VO(PO4) (P4/nmm); r2SCAN+rVV10; cell volume (Z = 2) 159.0 Å³
TiMnH4 (P4/mmm); r2SCAN; volume of the unit cell (6 atoms) 41.16 Å³